Computed values

crystal & space group & functional & remark & net moment per formula unit [μB] \\
\hline
CaMnGaO4 & Pmc21 & r²SCAN+U & - & 0.00 \\
stannite Cu$_{2}$CdSiTe$_{4}$ & - & HSE06+D3 & - & 0.00 \\
Al$_{2}$V$_{3}$Mo$_{7}$O$_{18}$ & P1, No. 1 & DFT (r2SCAN) & the magnetic order is undecided & 5.00 \\
Y$_{2}$Mg$_{3}$In$_{3}$ & Pmmm, No. 47 & DFT (r2SCAN) & - & 0.00 \\
CdZnGe$_{2}$As$_{4}$ & I$\bar{4}$, No. 82 & DFT (r2SCAN) & - & 0.00 \\
NpOs2Si2 & I4/mmm & DFT (r2SCAN) & - & 3.65 \\
HfMn2Ni9 & P4/mmm & r²SCAN+rVV10 & - & 11.21 \\
Cu$_{3}$Ni$_{2}$W$_{2}$S$_{11}$ & P3, No. 143 & r²SCAN+rVV10 & - & 0.00 \\
NbCuSiSb & Pmmn, No. 59 & r²SCAN+rVV10 & - & 0.00 \\
K$_{5}$AgI$_{4}$ & I4/mmm, No. 139 & DFT (r2SCAN) & - & 0.00 \\
MnB3C & P21/c & DFT (PBE) & - & 0.00 \\
Sr$_{2}$NiPd$_{4}$Ge$_{3}$ & P$\bar{4}$m2, No. 115 & DFT (r2SCAN) & - & 0.00 \\